Computed values

According to r2SCAN+rVV10, Zn3HgSnS3Te2 (space group Cm, #8) has a unit cell volume of 507.4 Å³ and a number of formula units Z of 2. At the r2SCAN level, phi-AgIn2 (space group I4/mcm) shows a unit cell volume of 269.1 Å³, a number of formula units Z of 4 and a volume per atom of 22.42 Å³. At the HSE06 level, Lu2Ba3O7 (space group I4/mmm, #139) shows a unit cell volume of 404.9 Å³ and a number of formula units Z of 2. At the HSE06 level, AuPdSrSi2 (space group F222, #22) shows a unit cell volume (Z = 4) of 381.9 Å³ and a volume per atom of 19.09 Å³. At the PBE+D3(BJ) level, SnZnSe2 (space group R3m) shows a unit cell volume (hexagonal axes) of 322.0 Å³ and a number of formula units Z of 3. At the r2SCAN level, Pt9UEr2 (space group P4/mmm, #123) shows a unit cell volume of 205.6 Å³ and a number of atoms in the cell of 12. According to PET-OMAD-S (machine-learned potential), Pd4Se (space group Fdd2) has a unit cell volume of 616.2 Å³ and a number of atoms in the cell of 40. According to optPBE-vdW, Ru2ZrSi3 (space group I4/mmm, #139) has a unit cell volume of 395.6 Å³ and a number of formula units Z of 4. According to r2SCAN+D3(BJ), Mo3HfC4 (space group Cmmm, #65) has a unit cell volume of 171.1 Å³ and a number of atoms in the cell of 16. According to r2SCAN, AuKCl4 (space group P2_1/c, #14) has a unit cell volume of 680.9 Å³, a number of atoms in the cell of 24 and a volume per atom of 28.37 Å³. At the r2SCAN+rVV10 level, In4AsN3 (space group P-43m) shows a unit cell volume of 145.8 Å³, a number of atoms in the cell of 8 and a volume per atom of 18.23 Å³. According to PW91, wurtzite InSb has a unit cell volume (4 atoms) of 145.0 Å³. According to r2SCAN+rVV10, Ta6Sr4O19 (space group I23, #197) has a unit cell volume of 830.0 Å³ and a number of atoms in the cell of 58. According to r2SCAN+rVV10, Sc2Mg2Se5 (space group C222, #21) has a unit cell volume of 3213 Å³, a number of atoms in the cell of 144 and a volume per atom of 22.31 Å³. According to PBEsol, Al3TiHf2 (space group P6_3/mmc, #194) has a unit cell volume (Z = 2) of 211.7 Å³. According to r2SCAN, VBiEuO5 (space group P-1, #2) has a unit cell volume of 246.9 Å³, a number of atoms in the cell of 16 and a volume per atom of 15.43 Å³.